Computed values

When HfTiB4 in P6/mmm is calculated with r²SCAN, the shear modulus is 259 GPa, the Young's modulus is 582 GPa, the Poisson ratio is 0.12, the density is 8.11 g/cm³, the hydrostatic bulk modulus is 256 GPa and the universal anisotropy index is 0.15.

We ran r²SCAN on antiperovskite Ni3ZnC and found that its highest mode slope is 6.0 cm-1/GPa, its highest mode Gruneisen parameter is 2.14, its least Gruneisen parameter of modes from 50 cm-1 is 1.0 and its bulk modulus is 213 GPa.

We ran r²SCAN on NaInHfF6 in P312 and found that its lowest optical phonon at the zone centre (negative if imaginary) is 48.67 cm⁻¹, its mean electronic relative permittivity is 2.332, its long-wavelength refractive index (mean over directions) is 1.527 and its birefringence (extraordinary less ordinary index) is 0.017.

We ran r2SCAN+U on Li3Ni(PO4)2 in C2/m and found that its magnetisation is 0.088 T and its spin polarisation at Fermi level is 96 %.